{"formula": "NaNbO3", "sg": "R3c", "xc": "DFT-PBEsol", "unit-cell volume (hexagonal axes, 30 atoms) [Å³]": 357.9}
{"formula": "VW3", "sg": "Immm, No. 71", "xc": "PET-OMAD-S (machine-learned potential)", "unit-cell volume [Å³]": 120.3, "number of atoms in the cell": 8}
{"formula": "Li2LuPd2", "sg": "I4/mmm, No. 139", "xc": "DFT-r2SCAN", "unit-cell volume [Å³]": 168.9, "number of formula units Z": 2}
{"formula": "Ca2ZrPbO6", "sg": "P4/mmm, No. 123", "xc": "DFT-PBEsol", "unit-cell volume (10 atoms) [Å³]": 142.3}